{"formula": "GeSb2Te4", "sg": "I-4m2", "xc": "SevenNet-l3i5 (machine-learned potential)", "cell volume V (14 atoms) [Å³]": 453.9}